First-principles data

At the r2SCAN+rVV10 level, C16H14CoN4O2S2 [P-1] shows an E_hull of 253 meV atom⁻¹, a cohesive energy E_c of 5.01 eV atom⁻¹ and a crystallographic density D_x of 1.66 g/cm^3. At the r2SCAN+rVV10 and r2SCAN level, rhombohedral CdInPSe [R3m] shows a largest squared electromechanical coupling factor for thickness-shear vibration of 0.6 %, a largest thin-film piezoelectric coefficient e_31,f of 0.15 C/m² and an energy-harvesting figure of merit FOM_max of 0.2 GPa.